Computed values

We ran revPBE+D3 on hexagonal YSi₂ and found that its unit cell volume (3 atoms) is 54.15 Å³.
When InCoNiSc (space group F4̄3m, No. 216) is calculated with hybrid DFT (HSE06), the cell volume (16 atoms) is 250.2 Å³.
We ran PET-OMat-S (machine-learned potential) on Co₂C (space group Pnnm, No. 58) and found that its unit cell volume is 54.80 Å³ and its number of atoms in the cell is 6.
We ran r2SCAN+rVV10 on YLa₂CaAs₄ (space group P2/m, No. 10) and found that its unit cell volume is 219.5 Å³, its number of formula units Z is 1 and its volume per atom is 27.44 Å³.
We ran vdW-DF-C09 on AlBAs₂ (space group P6̄m2, No. 187) and found that its unit cell volume is 90.01 Å³ and its number of formula units Z is 1.
We ran DFT (r2SCAN) on CdAu (space group P222₁, No. 17) and found that its volume of the unit cell is 237.1 Å³ and its number of formula units Z is 6.
When Cu₅NiIr (space group Cm, No. 8) is calculated with PET-OMat-S (machine-learned potential), the unit cell volume is 169.9 Å³ and the number of atoms in the cell is 14.
When In₈SbPAs₆ (space group Cm, No. 8) is calculated with PET-MAD-S 1.6 (machine-learned potential), the cell volume V (32 atoms) is 921.9 Å³.